First-principles data

vanadium manganese germanide VMn$_6$Ge in P4/mmm; DFT (r2SCAN); ε$_1$ at 633 nm: 2.6; imaginary part of the dielectric function at 633 nm: 16
BaPdAuZn in R3m; DFT (r2SCAN); ε$_1$ at 633 nm: -6.8; imaginary part of the dielectric function at 633 nm: 8.8
PuSb in P4/mmm; r²SCAN+rVV10; ε$_1$ at 633 nm: 0.62; imaginary part of the dielectric function at 633 nm: 19
Mn-Ni-Ga compound MnNi$_3$Ga$_2$ in P4/mmm; DFT (r2SCAN); ε$_1$ at 633 nm: -2.7; imaginary part of the dielectric function at 633 nm: 11
Mg7Zn2Ga2 in C2/m; DFT (r2SCAN); ε$_1$ at 633 nm: -31; imaginary part of the dielectric function at 633 nm: 22
Mg-Pt-In compound Mg$_3$Pt$_{12}$In in P4/mmm; DFT (r2SCAN); ε$_1$ at 633 nm: -2.6; imaginary part of the dielectric function at 633 nm: 33
Cu-Au-Zn compound CuAuZn$_5$ in Imma; DFT (r2SCAN); ε$_1$ at 633 nm: -11; imaginary part of the dielectric function at 633 nm: 30
palladium indium antimonide Pd$_4$InSb$_{12}$ in Im$\bar{3}$; r²SCAN+rVV10; ε$_1$ at 633 nm: -2.2; imaginary part of the dielectric function at 633 nm: 24
Sr-Al-Sn compound Sr$_2$AlSn$_3$ in Cm; DFT (r2SCAN); ε$_1$ at 633 nm: 0.65; imaginary part of the dielectric function at 633 nm: 20
Sc-Ag-Zn-Ga compound Sc$_4$AgZn$_2$Ga in R$\bar{3}$m; DFT (r2SCAN); ε$_1$ at 633 nm: 2.2; imaginary part of the dielectric function at 633 nm: 17
La-Rh-Cd compound La$_2$Rh$_2$Cd in P4/mbm; DFT (r2SCAN); ε$_1$ at 633 nm: -2.7; imaginary part of the dielectric function at 633 nm: 24
La-Ir-Pt compound La$_2$IrPt in Amm2; DFT (r2SCAN); ε$_1$ at 633 nm: 5.0; imaginary part of the dielectric function at 633 nm: 26
La-Rh-Ga compound La$_4$Rh$_3$Ga$_{16}$ in P4/mmm; DFT (r2SCAN); ε$_1$ at 633 nm: -0.15; imaginary part of the dielectric function at 633 nm: 27
Ti2CrNi in P4/mmm; DFT (r2SCAN); ε$_1$ at 633 nm: 3.5; imaginary part of the dielectric function at 633 nm: 19
strontium ruthenium phosphide Sr$_2$Ru$_{12}$P$_7$ in P$\bar{6}$; DFT (r2SCAN); ε$_1$ at 633 nm: 2.8; imaginary part of the dielectric function at 633 nm: 24
ruthenium copper phosphide RuCuP in Pmn2$_1$; DFT (r2SCAN); ε$_1$ at 633 nm: 2.0; imaginary part of the dielectric function at 633 nm: 19
V-W-Mo compound V$_3$W$_2$Mo in Cmmm; DFT (r2SCAN); ε$_1$ at 633 nm: -2.1; imaginary part of the dielectric function at 633 nm: 26
palladium platinum boride PdPtB in Pmn2$_1$; DFT (r2SCAN); ε$_1$ at 633 nm: 6.9; imaginary part of the dielectric function at 633 nm: 18
In-Sn compound In$_3$Sn$_2$ in Immm; DFT (r2SCAN); ε$_1$ at 633 nm: -36; imaginary part of the dielectric function at 633 nm: 23
antiperovskite Nd3PbN in Pm-3m; r²SCAN+rVV10; ε$_1$ at 633 nm: 1.4; imaginary part of the dielectric function at 633 nm: 15
Sr2PdPt4Sn3 in P-4m2; DFT (r2SCAN); ε$_1$ at 633 nm: -6.4; imaginary part of the dielectric function at 633 nm: 14
yttrium copper germanide Y$_2$Cu$_2$Ge$_3$ in Cmcm; DFT (r2SCAN); ε$_1$ at 633 nm: 8.5; imaginary part of the dielectric function at 633 nm: 19
ruthenium zinc antimonide Ru$_9$Zn$_7$Sb$_8$ in Fm$\bar{3}$m; DFT (r2SCAN); ε$_1$ at 633 nm: 12; imaginary part of the dielectric function at 633 nm: 11
LaAg2In2 in I4/mmm; DFT (r2SCAN); ε$_1$ at 633 nm: -5.0; imaginary part of the dielectric function at 633 nm: 12
PrRu4As12 (praseodymium ruthenium arsenide) in Im-3; DFT (r2SCAN); ε$_1$ at 633 nm: 20; imaginary part of the dielectric function at 633 nm: 16
CoIr3 in Pm-3m; DFT (r2SCAN); ε$_1$ at 633 nm: -27; imaginary part of the dielectric function at 633 nm: 37
Y$_2$NS in R3m; DFT (r2SCAN); ε$_1$ at 633 nm: 6.7; imaginary part of the dielectric function at 633 nm: 6.9
Mg-Ag-In compound MgAg$_2$In$_2$ in Pmmn; DFT (r2SCAN); ε$_1$ at 633 nm: -8.3; imaginary part of the dielectric function at 633 nm: 25
Mg2Ir5ZnB2 (magnesium iridium zinc boride) in P4/mbm; DFT (r2SCAN); imaginary part of the dielectric function at 633 nm: 12
Ti-W-Mn compound Ti$_2$W$_2$Mn in I4/mmm; DFT (r2SCAN); ε$_1$ at 633 nm: 4.3; imaginary part of the dielectric function at 633 nm: 24
ZrPt2In7 in I4/mmm; DFT (r2SCAN); ε$_1$ at 633 nm: 3.5; imaginary part of the dielectric function at 633 nm: 26
Mn2As in P4/nmm; DFT (r2SCAN); ε$_1$ at 633 nm: 6.4; imaginary part of the dielectric function at 633 nm: 17